CsScTe2 (R-3m, #166) by r2SCAN+rVV10 shifted to the HSE06 gap -> n⊥c (λ = 589 nm) 3.44, refractive index along the c axis at 589 nm 2.83
Ag(001) bonded to WO3(010) by r2SCAN+rVV10 with HSE06 band edges -> barrier height ΦBn 0.109 eV